Computed values

When orthorhombic NZnZr₃ (Cmcm) is calculated with r2SCAN+rVV10, the unit-cell volume is 339.1 Å³ and the number of formula units Z is 4.
We ran DFT-PBEsol on La2PtGe3 (Pmm2) and found that its unit cell volume is 135.0 Å³ and its number of formula units Z is 1.